Simulation summary

Calculations on Ba2BiNbO6 (R-3) with the study of doping limits (r2SCAN, against HSE06's band edges) yield a p-type pinning energy relative to the VBM of 0.62 eV. Calculations on La3O4I (P4/mmm) with the study of doping limits (r2SCAN+rVV10, against HSE06's band edges) yield a p-type pinning energy relative to the VBM of 1.02 eV and an n-type Fermi-level pinning position below the conduction band edge of -0.91 eV. With the study of doping limits (r2SCAN, against HSE06's band edges), we obtain for chalcopyrite BeSiAs2 (I-42d) a p-type pinning energy relative to the VBM of -0.39 eV and an n-type Fermi-level pinning position below the conduction band edge of 0.16 eV. With the study of doping limits (r2SCAN+rVV10, against HSE06's band edges), we obtain for spinel Sn3N4 (Fd-3m) a p-type pinning energy relative to the VBM of 0.44 eV and an n-type Fermi-level pinning position below the conduction band edge of -1.95 eV.